Formula; Symmetry; Functional; Result
SrPbBr4; #12; r2SCAN shifted to the HSE06 gap with spin–orbit coupling; "n(589 nm) for E ⊥ bc 2.02; refractive index nc at 589 nm 2.11; refractive index n along [010] at λ = 589 nm 2.12"
Ba2Y2Mn4O11; Cmmm; r2SCAN+U shifted to the HSE06 gap; "refractive index for 589 nm light polarised parallel to the a-axis 2.49; refractive index n along [010] at λ = 589 nm 2.29; refractive index nc at 589 nm 2.27"
C9H6N12S4Zn4; R3m; r2SCAN+rVV10 shifted to the HSE06 gap; "n(E ⊥ c) at 589 nm 1.98; refractive index nc at 589 nm 1.72"
K4CoP2S8; P-1; r2SCAN+rVV10 shifted to the HSE06 gap; "index of refraction at 38° to the a-axis for a wavelength of 589 nm 1.95; n (λ = 589 nm, E at 45° to c) 1.98; refractive index n for 589 nm light polarised in a different direction, also at 45° to [001] 2.14"
MgBeSn2As4; #82; r2SCAN+rVV10 shifted to the HSE06 gap; "n(E ⊥ c) at 589 nm 3.94; refractive index nc at 589 nm 3.84"
CaNi2O4; #141; r2SCAN+U shifted to the HSE06 gap; "n(E ⊥ c) at 589 nm 2.70; refractive index nc at 589 nm 2.42"
SrMo(PO4)2; P-1; r2SCAN+U shifted to the HSE06 gap; "index of refraction at 42° to the a-axis for a wavelength of 589 nm 1.77; 589 nm refractive index along an indicatrix axis inclined at 37° to b 1.90; n (λ = 589 nm, E at 48° to c) 1.95"
Sr2ZrF8; #121; r2SCAN shifted to the HSE06 gap; "n(E ⊥ c) at 589 nm 1.48; refractive index nc at 589 nm 1.49"